Q: What does r2SCAN+rVV10 give for AgI2Br4 (P1)?
A: The energy above hull is 59 meV/atom, the cohesive energy is 1.83 eV/atom, the states at Fermi level is 0.28 per eV per atom, the unenhanced Sommerfeld coefficient is 4.55 mJ/(mol K²), the density is 5.01 g/cm³ and the formation energy with spin-orbit coupling is -0.121 eV/atom.

Q: What does PBEsol+DMFT give for a (11-20)-oriented RhV2C surface (P63/mmc) (film thickness 5.7 Å)?
A: The electronic heat capacity coefficient γ is 13.512 mJ/(mol K²).